DFT results

r²SCAN+rVV10 predicts that K$_{3}$Ce$_{2}$VSe$_{6}$ in C2/m has a volume per atom of 28.3 Å³ per atom.